Calculated properties

| formula | symmetry | functional | formation enthalpy [eV per atom] | experimental value |
|---|---|---|---|---|
| PtCuAl4 | No. 97 | DFT-PBEsol | -0.46 | - |
| AcSbTe | No. 129 | rev-vdW-DF2 | -1.28 | - |
| LiYF4 | P4/nbm | DFT-r2SCAN | -4.04 | - |
| B20 RuSi | - | DFT-PBEsol | -0.70 | RuSi (phase not stated): formation enthalpy = -84.5 kJ/mol (298 K) |
| Cd(NO3)Br | Cc | r2SCAN+rVV10 | -0.69 | - |
| LuPtSn | No. 189 | DFT-PBE | -1.03 | - |
| ScMgCuHg | No. 216 | DFT-r2SCAN | -0.30 | - |
| Hg2MnTeO6 | R-3 | DFT-HSE06 | -0.91 | - |
| Zn2SeS | P-4m2 | DFT-r2SCAN | -0.91 | - |
| RaBaCu4As4 | No. 123 | DFT-r2SCAN | -0.58 | - |
| TlTbTe2 | No. 166 | r2SCAN+rVV10 | -1.25 | - |
| CuPt-ordered InGaP2 | - | HSEsol | -0.38 | - |
| SbI | No. 12 | rev-vdW-DF2 | -0.19 | - |
| Al2NbO5F | No. 12 | r2SCAN+D4 | -3.22 | - |
| NaCuO2 | No. 63 | DFT-r2SCAN | -1.15 | - |
| Rh4Pt2Hg7Pb5 | No. 8 | r2SCAN+rVV10 | -0.09 | - |